At the r2SCAN with HSE06 band edges level, interstitial Sr in SrWO4 in P4/nbm (remark: further charges may be stable) shows an emission width at 300 K (hole capture at charge +1) of 0.68 eV.
According to r2SCAN with HSE06 band edges, substitutional Tb on the Zn site in RbZnBe3F9 in P-6c2, no. 188 has an emission width at 300 K (hole capture at charge 0) of 1.05 eV.
At the r2SCAN with HSE06 band edges level, antisite N on the Ga sublattice in Ga3AlN4 in Pm, no. 6 (site 1b at 0.0 0.5 0.5) (remark: further charges may be stable) shows an emission width at 300 K (hole capture at charge 0) of 0.54 eV.
At the r2SCAN with HSE06 band edges level, a H interstitial defect in Ba2TiOF6 in Cc, no. 9 (remark: further charges may be stable) shows an emission width at 300 K (hole capture at charge 0) of 0.79 eV.
At the r2SCAN with HSE06 band edges level, substitutional Co on the Zn site in SrZnAsF in P4/nmm, no. 129 shows an emission width at 300 K (hole capture at charge -1) of 0.29 eV.
According to r2SCAN with HSE06 band edges, a Se vacancy in Cu2CdSiSe4 in Pmn2_1, no. 31 (site 4b at 0.23 0.16 0.64) has an emission width at 300 K (electron capture at charge +2) of 0.31 eV.
According to r2SCAN with HSE06 band edges, F on Se's site in Nb2Pd3Se8 in Pbam (site 4h at 0.07 0.38 0.5) has an emission width at 300 K (hole capture at charge 0) of 0.19 eV.